{"compound": "(101) Nb3IrPt2 surface", "space_group": "P4/mmm", "system": "8.2 Å film", "method": "DFT-r2SCAN", "work function [eV]": 4.50}
{"compound": "(10-10) BaNbS3 surface", "space_group": "P63/mmc", "system": "BaS termination above 2 S", "method": "DFT-r2SCAN", "work function [eV]": 3.35}
{"compound": "Cu3MnS4", "space_group": "I-42m", "system": "(112) surface, ending in Cu3Mn over 4 S", "method": "DFT-r2SCAN", "work function [eV]": 5.70}
{"compound": "(001) Y2Zn3Ge surface", "space_group": "Fmmm", "system": "ZnGe termination above 2 Zn", "method": "DFT-r2SCAN", "work function [eV]": 4.36}
{"compound": "(100) Th2NiB10 surface", "space_group": "Pbam", "system": "B termination above B and ThB2", "method": "DFT-r2SCAN", "work function [eV]": 3.95}
{"compound": "(100) MgZr2Ag surface", "space_group": "P4mm", "system": "MgZr termination above ZrAg", "method": "DFT-r2SCAN", "work function [eV]": 3.28}
{"compound": "(111) Cu7Al surface", "space_group": "Fm-3m", "system": "4 Cu termination above Cu3Al", "method": "DFT-r2SCAN", "work function [eV]": 4.87}
{"compound": "(001) CrB-type ZrCu surface", "method": "DFT-r2SCAN", "work function [eV]": 3.87}
{"compound": "Cu3Se2", "space_group": "P-421m", "system": "(100) surface, ending in half a plane of Cu over Cu and Se", "method": "DFT-r2SCAN", "work function [eV]": 5.10}
{"compound": "(112) tetragonal TaNi3 surface", "system": "TaNi3 termination above TaNi3", "method": "DFT-r2SCAN", "work function [eV]": 4.93}
{"compound": "(11-20) InBi surface", "space_group": "P-6m2", "system": "12.0 Å film", "method": "AM05", "work function [eV]": 3.61}
{"compound": "YNi2Ga", "system": "(11-20) film, about 12 Å thick (on the ordered crystal's own axes), with Sn for the outermost Ga", "method": "DFT-HSE06", "work function [eV]": 4.38}